Calculated properties

| Crystal | Space group | Functional | Result |
|---|---|---|---|
| WSnTe4 | Imma | PET-OMAD-S (machine-learned potential) | unit-cell volume (Z = 4) 751.4 Å³ |
| Ca$_{3}$GeSe$_{4}$ | R-3m | r2SCAN+rVV10 | unit-cell volume (hexagonal axes, Z = 3) 600.0 Å³ |
| ZnRu$_{4}$V$_{2}$Si | P4/nmm | PBEsol | unit-cell volume 205.4 Å³; number of atoms in the cell 16 |
| HgBa$_{2}$AsSb | P2$_{1}$/m | r²SCAN | unit-cell volume (Z = 2) 371.4 Å³ |